Calculated properties

Compound, Symmetry, measured, Method, Result
Hf₄N₃, "I4/mmm, #139", -, r2SCAN meta-GGA, CIE 1976 lightness 77; CIE a* 5; yellowness (b*) 8; C*ab 9
InBPAs, "Pmm2, #25", -, HSE06 hybrid DFT, frequency of the lowest Γ-point optical mode (negative values denote imaginary frequencies) 30.13 cm⁻¹
UAs₂, "Pnma, #62", UAs2 (P4/nmm): formation enthalpy -251 kJ/mol (298 K), MACE-MPA-0 (machine-learned potential), formation energy -0.58 eV per atom
Cu5O2(PO4)2, P-1, -, r²SCAN+U, theoretical minimum direct energy gap 1.99 eV